First-principles data

Q: What does r2SCAN+rVV10 give for the 119Sn Mössbauer spectrum of Sr2SnS4 (Pnma)?
A: The isomer shift against CaSnO3 or SnO2 (Sn) is 1.23 mm/s, the quadrupole splitting (Sn) is 0.31 mm/s, the field gradient Vzz (Sn) is -3.57 ×10²¹ V/m² and the field gradient's asymmetry (Sn) is 0.47.

Task: estimate the r2SCAN+rVV10 result for the 119Sn Mössbauer spectrum of Ba2IrSnN (P4/mmm).
Answer: isomer shift against CaSnO3 or SnO2 (Sn) 2.35 mm/s, quadrupole splitting (Sn) -1.40 mm/s, field gradient Vzz (Sn) 16.9 ×10²¹ V/m² and field gradient's asymmetry (Sn) 0.00